With PBEsol, we obtain for BaCuSn2 (Cmcm) a rise of the phonon-limited resistivity with temperature at 300 K of 0.34 % per K.